Calculated properties

## MgMnF6 (space group R-3)
r2SCAN+U results
modulus of rigidity: 38 GPa
E-modulus: 82 GPa